Simulation summary

KNa2Ag2Br5 (space group C2/m) was studied in r2SCAN+rVV10, where its unit cell volume (20 atoms) equals 526.4 Å³ and its volume per atom equals 26.32 Å³. Within DFT (r2SCAN), CuIr3Ni2 (space group P3m1) is found to have a unit cell volume of 77.53 Å³, a number of formula units Z of 1 and a volume per atom of 12.92 Å³. Within PET-OMat-S (machine-learned potential), Fe6ZnSi (space group P4/mmm) (remark: doubtful: it relaxed to a cell whose proportions differ from the given one's by over 8%) is found to have a unit cell volume (8 atoms) of 91.31 Å³. Sc2O2IBr (space group C2/m) was studied in MACE-MPA-0+D3(BJ) (machine-learned potential), where its unit cell volume equals 501.0 Å³ and its number of formula units Z equals 4. Ag2ZnGeTe4 (space group I-42m) was studied in r2SCAN+rVV10, where its unit cell volume equals 481.0 Å³ and its number of atoms in the cell equals 16. FeRh4Ge2 (space group R-3m) was studied in DFT (r2SCAN), where its unit cell volume (hexagonal axes) equals 302.8 Å³ and its number of atoms in the cell equals 21. Within PET-MAD-S 1.6+D3(BJ) (machine-learned potential), CuAu-ordered InGaP2 is found to have a unit cell volume of 90.17 Å³ and a number of formula units Z of 1. Co2Zn3Sb4 (space group C2/m) was studied in r2SCAN+rVV10, where its unit cell volume equals 2773 Å³ and its number of atoms in the cell equals 144. Within DFT (PBEsol), HfTiV2O8 (space group C222) is found to have a unit cell volume of 277.8 Å³, a number of formula units Z of 2 and a volume per atom of 11.58 Å³. TlHSe (space group P-1) was studied in r2SCAN+D3(BJ), where its unit cell volume equals 154.6 Å³ and its number of atoms in the cell equals 6. CaAg2GeS4 (space group I222) was studied in hybrid DFT (HSE06), where its unit cell volume (16 atoms) equals 357.8 Å³. alpha-tungstic oxide (space group P4/nmm) was studied in DFT (PBE), where its unit cell volume (Z = 2) equals 114.4 Å³ and its volume per atom equals 14.30 Å³. Within DFT (PBEsol), RhPdAs (space group P-62m) is found to have a unit cell volume (Z = 3) of 131.1 Å³. Within DFT (r2SCAN), Ca4RhZn3 (space group Pmm2) is found to have a unit cell volume (8 atoms) of 200.6 Å³ and a volume per atom of 25.08 Å³. CuIn (space group R-3m) was studied in DFT (PBE), where its unit cell volume (hexagonal axes, Z = 3) equals 111.6 Å³. SrAg3Ga2 (space group P6/mmm) was studied in DFT (r2SCAN), where its unit cell volume equals 125.0 Å³ and its number of atoms in the cell equals 6. Within AM05, PtNi2Al (space group I-4m2) is found to have a unit cell volume (Z = 2) of 97.61 Å³ and a volume per atom of 12.20 Å³. Within PET-OMAD-S (machine-learned potential), BaMg2PtSi (space group I4mm) is found to have a unit cell volume (10 atoms) of 229.1 Å³. Na2FeTeO6 (space group P21/c) was studied in DFT (r2SCAN), where its unit cell volume equals 213.2 Å³, its number of formula units Z equals 2 and its volume per atom equals 10.66 Å³. palladium monoxide (PdO) (space group P63mc) was studied in DFT (PBE), where its unit cell volume (4 atoms) equals 51.06 Å³ and its volume per atom equals 12.77 Å³. PtFeCoNi (space group Pmm2) was studied in DFT (PBEsol), where its unit cell volume equals 47.74 Å³ and its number of formula units Z equals 1. Sr4Zn (space group I4/mmm) was studied in DFT (r2SCAN), where its unit cell volume (10 atoms) equals 446.5 Å³. Within SevenNet-0 (machine-learned potential), Sc5Fe4Cu (space group P4/mmm) is found to have a unit cell volume of 156.9 Å³ and a number of atoms in the cell of 10. Within r2SCAN+rVV10, NaNbOBr4 (space group C2) is found to have a unit cell volume (Z = 2) of 360.8 Å³. Ta5NbFe7 (space group R3m) was studied in DFT (PBEsol), where its unit cell volume (hexagonal axes) equals 527.3 Å³, its number of atoms in the cell equals 39 and its volume per atom equals 13.52 Å³. Within PET-OMat-S (machine-learned potential), Zn3Cd2S3Se2 (space group Cm) is found to have a unit cell volume of 475.9 Å³ and a number of atoms in the cell of 20. Within DFT (r2SCAN), Fe4PS3 (space group P4mm) is found to have a unit cell volume of 154.4 Å³, a number of formula units Z of 1 and a volume per atom of 19.30 Å³. Within DFT (r2SCAN), Hf2Ta2Cu3 (space group P6/mmm) is found to have a unit cell volume of 112.6 Å³ and a number of atoms in the cell of 7. Pd3AuGa2 (space group Ibam) was studied in DFT (r2SCAN), where its unit cell volume equals 379.4 Å³ and its number of atoms in the cell equals 24. zirconium monosilicide (ZrSi) (space group Pm-3m) was studied in DFT (PBEsol), where its unit cell volume equals 35.38 Å³ and its number of atoms in the cell equals 2. BaGaSbF (space group P4/nmm) was studied in r2SCAN+D3(BJ)-ATM+SOC, where its unit cell volume equals 195.6 Å³ and its number of atoms in the cell equals 8. Within HSE12s, Nb3CrAl2C2 (space group P3m1) is found to have a unit cell volume (Z = 1) of 107.2 Å³ and a volume per atom of 13.40 Å³.